DFT results

Ni4AgSn [C2/m, No. 12] by PBEsol => unit cell volume 153.8 Å³, number of formula units Z 2, volume per atom 12.81 Å³
double perovskite Sr2YTaO6 by r²SCANh => unit cell volume 280.2 Å³, number of formula units Z 2
cubic HfO2 by r²SCAN+rVV10 => unit cell volume 126.8 Å³, number of formula units Z 4
Hf2ZrSnS8 [C2/m, No. 12] by rVV10 => unit cell volume 556.6 Å³, number of formula units Z 2
D019 WIr3 by r²SCAN => unit cell volume 115.6 Å³, number of formula units Z 2
HfCuAg [I4mm, No. 107] by vdW-DF-C09 => unit cell volume 97.78 Å³, number of atoms in the cell 6, volume per atom 16.30 Å³
3R-NbS2 [R3m, No. 160] by PBE+D3(BJ) => unit cell volume (hexagonal axes, Z = 3) 166.6 Å³
Cr4BC [I422, No. 97] by r²SCAN => unit cell volume 107.9 Å³, number of formula units Z 2
Pb2ZrRuO6 [Fm-3m] by SevenNet-0 (machine-learned potential) => unit cell volume (40 atoms) 547.2 Å³, volume per atom 13.68 Å³
Sn2C9Si [P3m1, No. 156] by PET-MAD-S 1.6 (machine-learned potential) => unit cell volume 115.3 Å³, number of formula units Z 1, volume per atom 9.611 Å³
Cu4MoW3O14 [P1] by PBEsol => unit cell volume 265.2 Å³, number of atoms in the cell 22
Mn2Au [I4/mmm] by PBEsol (remark: not the ground state) => unit cell volume (Z = 2) 86.76 Å³, volume per atom 14.46 Å³